hybrid DFT (HSE06) run on Sc3GaO6 (R-3), Ga on Sc's site finished: transition level above valence band (+2/0) = 0.88 eV, transition level below conduction band (+2/0) = 5.38 eV
r2SCAN+rVV10 run on amorphous Al78Hf16Ta6 oxide (remark: a learned potential made the glass; this method failed its lab check; its conductivities tend to be low) finished: Allen-Feldman thermal conductivity at 300 K = 1.14 W/(m K), thermal diffusivity at 300 K = 0.450 mm²/s
DFT (r2SCAN) run on Cs₈Ga₅H₁₅ (Fd-3, cubic) finished: electron density of states mass = 5.0 m_e, effective density of conduction states at 300 K = 2.8e+20 per cm³, distance to the next conduction band = 0.01 eV, hole mass = 9.7 m_e, hole density of states mass = 16 m_e, effective density of valence states at 300 K = 1.6e+21 per cm³
DFT (r2SCAN) run on ordered Hg₀.₅Zn₀.₅S (Pna2₁, orthorhombic) (remark: signs depend on the cell's orientation) finished: ions' part of the Pockels coefficient (r33) = 4.09 pm/V, ions' part of the Pockels coefficient (r23) = -2.97 pm/V, ions' part of the Pockels coefficient (r51) = -2.05 pm/V, ions' part of the Pockels coefficient (r42) = -1.48 pm/V, ions' part of the Pockels coefficient (r13) = -1.39 pm/V